{"compound": "body-centered cubic Ti", "method": "LAK", "conventional cell volume [Å³]": 37.64, "number of atoms in the cell": 2}